With DFT (r2SCAN), we obtain for Zr2Ni2GaBi (I-42d) a mean atomic volume of 18.6 Å³/atom. With r2SCAN+U, we obtain for clinopyroxene cobalt metagermanate a ratio of bulk modulus to shear modulus of 2.28, a longitudinal speed of sound of 6.32 km s⁻¹, a v_t of 3.33 km s⁻¹, a mean sound velocity v_m of 3.72 km s⁻¹, a characteristic Debye temperature Θ of 496 K and a glass limit of κ_lat of 1.5 W/mK. With DFT (r2SCAN), we obtain for Cu3Au4Ga (Pmma) a Cu 3d partial density of states at the Fermi level per eV per Cu atom of 0.098, an Au 5d partial density of states at the Fermi level per eV per Au atom of 0.088, a Ga 4s partial density of states at the Fermi level per eV per Ga atom of 0.13 and a Ga 4p partial density of states at the Fermi level per eV per Ga atom of 0.40. Calculations on PS3 (C2) with r2SCAN+rVV10 yield a shear modulus G of 11 GPa and an E-modulus of 26 GPa. Calculations on Hf6PtSb2 (P-62m) with DFT (r2SCAN) yield an absorptive part of the interband relative permittivity at 0.5 eV of 32, an absorptive part of the interband relative permittivity at 0.75 eV of 35, an absorptive part of the interband relative permittivity at 1 eV of 26, an absorptive part of the interband relative permittivity at 1.25 eV of 28, an absorptive part of the interband relative permittivity at 1.5 eV of 29 and an absorptive part of the interband relative permittivity at 2 eV of 22. Calculations on Ti3VC2Sb2 (P3m1) with DFT (r2SCAN) yield an ω_p of 4.25 eV, an rms band velocity at the Fermi level of 4.89 ×10⁵ m/s, a ρ_0λ product of 13.8 ×10⁻¹⁶ Ω m², a plasma frequency along the direction where it is lowest of 2.77 eV, a Drude plasma energy (maximum over directions) of 4.82 eV and a figure of merit ρλ along the optimal transport axis of 10.7 ×10⁻¹⁶ Ω m². Calculations on Bi2Si3O8Br (P1) (middle pair) with DFT (r2SCAN) yield a closest separation of the Br atom pair of 3.585 angstrom. With AM05, we obtain for lithium arsenide (Fm-3m) a minimum optical phonon frequency ω_min at the Γ point (imaginary modes negative) of 206.8 cm-1. With DFT (r2SCAN), we obtain for FeNi3S4 (P-43m) (remark: doubtful) a mean atomic volume of 17.0 Å³/atom. Calculations on Sn5BiSe6 (C2/m) with PET-OMat-S (machine-learned potential) yield a mean atomic volume of 28.1 Å³/atom. Calculations on Cs2PbHgCl6 (P4/mmm) (P4/mmm order with 67% unlike pairs) with DFT (PBEsol) yield a relative energy vs. Fm-3m ordering of 6.397 meV/atom. Calculations on Mg4ZnS2Se3 (Imm2) (-0.75% biaxial strain in the (001) plane) with DFT (PBEsol) yield a mean atomic volume of 23.8 Å³/atom. Calculations on Ca2CoRhN2 (Pmmm) with DFT (r2SCAN) yield a formation energy per atom of -0.71 eV/atom. With hybrid DFT (HSE06), we obtain for Sc4In3N7 (I4/mmm) (I4/mmm order with 57% unlike pairs) a mean atomic volume of 11.9 Å³/atom. Calculations on NiSbO4 (I41md) with DFT (r2SCAN) yield a maximum magnetic moment on an individual atom of 1.01 μB, a saturation magnetisation μ_0M_s of 0.19 T, an absolute DOS spin polarization at E_F of 100 % and an energy change from FM to the most stable non-FM ordering of 48 meV per magnetic atom. With DFT (r2SCAN), we obtain for the (11-20) face of AgCuAl4 (P3m1) (7.1 Å film) (remark: doubtful) an E_vac − E_F of 4.13 eV.